Calculated properties

- La3AuGa2 (space group P4/mmm): HSE12 cell volume V (Z = 1) 162.2 Å³, volume per atom 27.04 Å³
- FeSi-type RuSi: GGA-PBE cell volume V 106.2 Å³, number of atoms in the cell 8
- barium beryllium tin oxide (BaBeSnO4) (space group No. 8): SevenNet-0+D3(BJ) (machine-learned potential) cell volume V 226.3 Å³, number of formula units Z 2, volume per atom 16.16 Å³
- potassium thallium barium bromide (KTlBa2Br6) (space group No. 146): r²SCAN cell volume V (hexagonal axes) 1285 Å³, number of formula units Z 3
- Mg2Ru5Sn3 (space group P4/mmm): r²SCAN cell volume V (10 atoms) 158.6 Å³
- strontium palladium phosphide (SrPd2P2) (space group No. 139): PET-MAD-S 1.6 (machine-learned potential) cell volume V 176.2 Å³, number of atoms in the cell 10, volume per atom 17.62 Å³
- vanadium tungsten tin silicide (V4W4SnSi3) (space group No. 215): PET-OMat-S (machine-learned potential) cell volume V 216.9 Å³, number of formula units Z 1
- TaRe (space group P4/nmm): LAK cell volume V 67.21 Å³, number of atoms in the cell 4
- In2O3 (space group Cmc21): r²SCAN cell volume V 387.1 Å³, number of atoms in the cell 20
- rock-salt ScC (space group Fm-3m): MACE-MPA-0 (machine-learned potential) cell volume V (8 atoms) 102.7 Å³, volume per atom 12.84 Å³
- lanthanum ruthenium aluminum oxide (La2RuAlO6) (space group No. 225): LAK cell volume V (40 atoms) 478.9 Å³
- Ga3NPSb (space group No. 44): LDA cell volume V (Z = 2) 225.4 Å³, volume per atom 18.78 Å³
- sodium magnesium copper fluoride (NaMgCuF6) (space group No. 149): LDA cell volume V (Z = 1) 103.4 Å³
- intermetallic Ti3In (space group No. 221): r²SCAN cell volume V (4 atoms) 71.66 Å³
- IrGaAl2 (space group Cmcm): LDA cell volume V 238.6 Å³, number of atoms in the cell 16
- intermetallic TaCoNi2Al4 (space group No. 123): MS-B86bl cell volume V (8 atoms) 105.4 Å³